Compound; Functional; Remark; Result; measured
ZnTe(100) contacted by PdTe(101̄0); r2SCAN+rVV10 with HSE06 band edges; this method failed a lab check: a barrier's change between two metals on one substrate; "electron barrier 1.15 eV; hole barrier 0.880 eV"; -
LiO(101̄0) contacted by NdGa₂(101̄1); r2SCAN+rVV10 with HSE06 band edges; "this method failed a lab check: a barrier's change between two metals on one substrate; 4f levels left out"; "electron barrier 1.84 eV; hole barrier 2.52 eV"; -
YC2 on Cd2SeTe(001); r2SCAN with HSE06 band edges; this method failed its lab check; "electron barrier -0.34 eV; hole barrier 1.43 eV"; -
AlN(112̄0) contacted by LuRh₂(100); r2SCAN+rVV10 with HSE06 band edges; this method failed a lab check: a barrier's change between two metals on one substrate; "electron barrier 3.15 eV; hole barrier 2.49 eV"; -
α-FeSi₂/InP(110) contact; r2SCAN with HSE06 band edges; "this method failed a lab check: a barrier's change between two contacts on one III–V crystal; this method failed a lab check: a barrier's change between two nitrides or other such compounds on Si or Ge"; "electron barrier 0.29 eV; hole barrier 1.05 eV"; -
SrTiO₃(100) contacted by WN(101̄2); r2SCAN+rVV10 with HSE06 band edges; this method failed a lab check: a barrier's change between two metals on one substrate; "electron barrier 0.362 eV; hole barrier 2.97 eV"; -
Fd-3m LuRh2(110) on Ia-3 In2O3(110); r2SCAN+rVV10 with HSE06 band edges; this method failed a lab check: a barrier's change between two metals on one substrate; "electron barrier -0.34 eV; hole barrier 2.94 eV"; -
YZn/GaN(0001̄) contact; r2SCAN with HSE06 band edges; this method failed its lab check; "electron barrier 0.92 eV; hole barrier 2.24 eV"; -
Pmmn RuB2(110) on P42/mnm SnO2(110), fit 2; r2SCAN+rVV10 with HSE06 band edges; this method failed a lab check: a barrier's change between two metals on one substrate; "electron barrier -0.234 eV; hole barrier 3.09 eV"; -
interface between Pt(001) and HfO₂(110) (polar orthorhombic hafnia type); r2SCAN+rVV10 with HSE06 band edges; -; electron barrier 3.47 eV; Pt on HfO2: Schottky barrier for electrons 3.3 eV (film, from band gap minus valence band offset, XPS)
FeNi₃/AlGaN₂(101̄0) contact; r2SCAN with HSE06 band edges; this method failed its lab check; "electron barrier 2.19 eV; hole barrier 1.99 eV"; -
CoSi₂/Si(001) contact, with Er segregated at the interface; r2SCAN with HSE06 band edges; "this method failed its lab check; 4f levels left out"; "electron barrier 0.33 eV; hole barrier 0.79 eV"; -
PdSn₄/ZnTe(001) contact; r2SCAN with HSE06 band edges; this method failed its lab check; "electron barrier 1.21 eV; hole barrier 0.75 eV"; -
HfAl₃/4H-SiC(0001) contact; r2SCAN with HSE06 band edges; this method failed its lab check; "electron barrier 1.04 eV; hole barrier 2.10 eV"; -
RuAl(110) on SnO2(101) (rutile structure); r2SCAN+rVV10 with HSE06 band edges; -; electron barrier -0.16 eV; -
Rb₂PbCl₆(111) contacted by Co₂FeSi(111); r2SCAN+rVV10 with HSE06 band edges; this method failed a lab check: a barrier's change between two metals on one substrate; "electron barrier -0.434 eV; hole barrier 2.71 eV"; -
interface between Ag(001) and Si-terminated X1 oxyorthosilicate-structured La₂SiO₅(010); r2SCAN+rVV10 with HSE06 band edges; -; electron barrier 2.16 eV; -
TiS₃(001) contacted by Pd(110); r2SCAN+rVV10 with HSE06 band edges; this method failed a lab check: a barrier's change between two metals on one substrate; "electron barrier 0.309 eV; hole barrier 0.777 eV"; -
Sc₃Si₅/Si(111) contact, with C segregated at the interface; r2SCAN with HSE06 band edges; this method failed its lab check; "electron barrier 0.13 eV; hole barrier 0.99 eV"; -
Y₅Si₃/Si(001) contact, with Sr segregated at the interface; r2SCAN with HSE06 band edges; this method failed its lab check; "electron barrier 0.13 eV; hole barrier 0.98 eV"; -